## AgScS₂ (No. 160)
DFT-r2SCAN results
electron effective mass: 0.75 electron masses

## RbCaUBr6 (P-31c)
r2SCAN+U results
electron effective mass: 9.80 electron masses

## TmMnO₃ (No. 185)
r2SCAN+U results
electron effective mass: 1.10 electron masses

## YInTe₂ (No. 12)
r2SCAN+rVV10 results
electron effective mass: 0.56 electron masses

## Tl4HClBr2 (P2/m), on the lattice of Cs4HClBr2
DFT-PBEsol results
remark: doubtful
electron effective mass: 0.63 electron masses